With r2SCAN, we obtain for La2RuAu3Al4 in P-4m2 a shear modulus of 50.5 GPa, an E of 131 GPa, a Poisson ratio of 0.30, a crystal density of 8.88 g/cm^3, an inverse volume compressibility of 109 GPa and an A$_U$ of 0.11.

Calculations on NaOsCl6 in R-3 with r2SCAN+rVV10 shifted to the HSE06 gap yield a theoretical onset–gap separation (E$_{onset}$ − E$_{gap}$) of 0.11 eV, an optical absorption edge at 10 μm⁻¹ (direct transitions only) of 2.40 eV, a linear absorption coefficient (direct transitions, 589 nm) of 0.00 per μm and an ideal solar cell efficiency for a 0.5 μm thick absorber with direct absorption only of 18.3 %.

Calculations on the Va$_{\mathrm{O}}$ defect in LiCaCd$_3$InO$_6$ in C2 with the study of a defect in HSE06 (with r2SCAN's lattice and size correction) yield a depth of the defect donor level from the conduction band edge (HSE06 hybrid functional) of 0.17 eV and a ΔE between deepest V$_{anion}$ level and nearest band edge (HSE06) of 0.24 eV.

Calculations on K$_2$Li$_2$PaS$_4$ in C2/m with r2SCAN yield a net magnetic moment μ of 0.00 Bohr magnetons per atom.